DFT results

Formula & Space group & System & Theory & Remark & Result \\
\hline
Y$_{3}$IrC$_{4}$ & C2/m & - & DFT (r2SCAN) & - & states at Fermi level with spin-orbit coupling 0.24 per eV per atom; cohesive energy with spin-orbit coupling 6.57 eV/atom \\
Rb$_{2}$PoSe$_{4}$ & C2/m & - & r2SCAN+rVV10 & - & mean Bader basin volume (Rb) 27.4 Å³; mean Bader basin volume (Po) 36.7 Å³; mean Bader basin volume (Se) 34.0 Å³ \\
C$_{10}$H$_{13}$ClN$_{4}$O$_{3}$ & P$\bar{1}$ & - & r2SCAN+rVV10 & - & nearest neighbours (H–N) 1.01 Å; nearest neighbours (C–H) 1.09 Å; nearest neighbours (C–O) 1.22 Å; nearest neighbours (C–N) 1.32 Å; nearest neighbours (C–C) 1.40 Å; nearest neighbours (C–Cl) 1.81 Å \\
InSbTe2 & R3m & electrons & HSE06 + spin-orbit coupling & - & Seebeck coefficient at 900 K (doping 1e+20 per cm³) -91 μV/K; Seebeck coefficient at 900 K (doping 1e+21 per cm³) -105 μV/K \\
ε1-Cu3Ge & Pmmn & +2% biaxial strain in the (010) plane & PET-OMAD-S (machine-learned potential) & without LO-TO splitting & highest zone-center phonon 210 cm⁻¹ \\
a-Al–Ti–Hf–O (21.8 at.% Al, 10.7 at.% Ti, 4.4 at.% Hf and 63 at.% O) & - & - & r2SCAN+rVV10 & a learned potential made the glass; this method failed its lab check; its conductivities tend to be low & Allen-Feldman thermal conductivity (600 K) 1.49 W/(m K) \\
Y$_{6}$MgAl$_{5}$ & Cmmm & - & DFT (r2SCAN) & - & plasma energy 3.0 eV; root mean square Fermi speed 0.47 ×10⁶ m/s; states of both spins at Fermi level 0.36 per eV per atom; electron phonon coupling lambda 0.19; transport electron phonon coupling 0.21; phonon energy below which half of the transport coupling lies 15 meV \\
Ru$_{2}$NbIn & P4/mmm & - & DFT (r2SCAN) & - & nearest neighbours (Ru–Nb) 2.70 Å; nearest neighbours (Ru–In) 2.82 Å \\
antiperovskite Mn3CuN & Pm-3m & - & hybrid DFT (HSE06) & not the ground state & computed band gap 0.00 eV \\
ScNi$_{4}$Sn & F$\bar{4}$3m & - & DFT (r2SCAN) & - & phonon-limited resistivity at 300 K 51.6 μΩ cm \\
Nb$_{6}$Rh$_{5}$Ir & Immm & - & DFT (r2SCAN) & - & interband ε2 (0.5 eV) 48; interband ε2 (0.75 eV) 29; interband ε2 (1 eV) 20; interband ε2 (1.25 eV) 16; interband ε2 (1.5 eV) 18; interband ε2 (2 eV) 34 \\
Mg$_{4}$CrRh$_{5}$ & P4/mmm & - & DFT (r2SCAN) & - & formation energy -0.41 eV per atom \\
SrRh3BAs & Cmcm & - & DFT (r2SCAN) & - & quadrupole coupling size (B) 0.328 MHz; highest NQR line (B) 0.168 MHz; field gradient Vzz (As) -15.7 ×10²¹ V/m²; field gradient's asymmetry (As) 0.05; quadrupole coupling size (As) 118 MHz; highest NQR line (As) 58.9 MHz \\
KScIn2Br6 & R3 & R3 order with 80% unlike pairs & hybrid DFT (HSE06) & doubtful: a label or description may not fit the structure that was computed & energy relative to the R3 order with 100% unlike pairs 0.623 meV/atom \\
Sr$_{3}$Fe$_{2}$TeO$_{9}$ & P$\bar{3}$c1 & - & DFT (r2SCAN) & - & Neel temperature 514 K; mean field temperature 946 K; Curie Weiss temperature -1010 K; magnon bandwidth 103 meV; fastest magnon speed 35 km/s; slowest magnon speed 26 km/s \\
NaHgAuS$_{2}$ & Pccm & - & r2SCAN+rVV10 shifted to the HSE06 gap & - & refractive index at 589 nm (along a) 2.54; refractive index at 589 nm (along b) 2.81; refractive index at 589 nm (along c) 2.71 \\